{"compound": "KVHFCl2", "space_group": "Pmmm, #47", "method": "TASK", "remark": "another spin order may be lower", "net magnetic moment [μB per formula unit]": 2.00}
{"compound": "La3B3N", "space_group": "P-1, #2", "method": "DFT-PBEsol", "net magnetic moment [μB per formula unit]": 0.00}
{"compound": "Fe3Ni2", "space_group": "Pmna, #53", "method": "BEEF-vdW", "net magnetic moment [μB per formula unit]": 9.13}
{"compound": "MnFeCo2Ge2", "space_group": "Pmc2_1, #26", "method": "DFT-PBEsol", "remark": "another spin order may be lower", "net magnetic moment [μB per formula unit]": 5.96}
{"compound": "Ca3BeCo16O32", "space_group": "P1, #1", "method": "r²SCAN+U", "net magnetic moment [μB per formula unit]": 0.00}
{"compound": "dolomite-type SrSn(BO3)2", "method": "DFT-HSE06", "net magnetic moment [μB per formula unit]": 0.00}
{"compound": "Sr2Rh4NiP3", "space_group": "P-4m2", "method": "DFT-PBEsol", "net magnetic moment [μB per formula unit]": 0.4}
{"compound": "Mn2Ni2N", "space_group": "Cmmm, #65", "method": "optB88-vdW", "remark": "another spin order may be lower", "net magnetic moment [μB per formula unit]": 6.15}
{"compound": "CsH2PO4", "space_group": "Fdd2", "method": "DFT-r2SCAN", "net magnetic moment [μB per formula unit]": 0.00}
{"compound": "Os2P", "space_group": "Fm-3m, #225", "method": "DFT-PBE", "net magnetic moment [μB per formula unit]": 0.00}
{"compound": "CdUO4", "space_group": "R-3m, #166", "method": "DFT-r2SCAN", "net magnetic moment [μB per formula unit]": 0.00}
{"compound": "γ′-V2O5", "method": "r²SCAN+U", "net magnetic moment [μB per formula unit]": 0.00}